{"formula": "tetragonal Na3SbS4", "sg": "P-421c, No. 114", "xc": "r2SCAN+rVV10", "net moment [μB per formula unit]": 0.00}
{"formula": "tetragonal Mn2Ir2Co2GaSi", "sg": "P-4m2, No. 115", "xc": "HSE03", "magnetic moment [μB per formula unit]": 9.65}
{"formula": "monoclinic Mg2MnWO6", "sg": "P21/c, No. 14", "xc": "r2SCAN+U", "net magnetic moment [μB per formula unit]": 0.00}
{"formula": "trigonal Hf2TaV3C4", "sg": "P-3m1, No. 164", "xc": "optB88-vdW+SOC", "remark": "another spin order may be lower", "total spin moment [μB per formula unit]": 1.99}
{"formula": "CuAu-I-type PtMn", "xc": "optB88-vdW", "remark": "not the ground state", "magnetic moment [μB/formula unit]": 4.35}
{"formula": "trigonal Ba2LaFe3O9", "sg": "P-3m1, No. 164", "xc": "PBE", "remark": "other calculations of this phase find no net moment", "net magnetic moment [μB/formula unit]": 10.12}
{"formula": "rhombohedral perovskite CsGeBr3", "xc": "optB86b-vdW", "total spin moment [μB per formula unit]": 0.00}
{"formula": "monoclinic Ge10Se17F6", "sg": "C2, No. 5", "xc": "r2SCAN+rVV10", "net moment [μB/formula unit]": 0.00}
{"formula": "SnTa2MoS6", "sg": "P-6m2", "xc": "LDA", "net moment per formula unit [μB]": 0.00}
{"formula": "monoclinic NpGeI6", "sg": "C2/m, No. 12", "xc": "r2SCAN+rVV10", "total magnetic moment [μB per formula unit]": 0.00}
{"formula": "Lu2NiTiO6", "sg": "R-3", "xc": "r2SCAN+U", "magnetic moment [μB/formula unit]": 0.00}
{"formula": "La2PaN4", "sg": "Pbam", "xc": "r2SCAN", "net moment [μB/formula unit]": 0.00}
{"formula": "perovskite CaTcO3", "xc": "r2SCAN", "total spin moment [μB per formula unit]": 0.00}
{"formula": "scheelite-type NaReO4", "xc": "r2SCAN+rVV10", "net magnetic moment per formula unit [μB]": 0.00}
{"formula": "cubic Ti3Ru", "sg": "Fm-3m, No. 225", "xc": "LDA", "magnetic moment [μB per formula unit]": 0.00}
{"formula": "hexagonal Sc3MgNbP5", "sg": "P63mc, No. 186", "xc": "r2SCAN", "magnetic moment [μB per formula unit]": 0.00}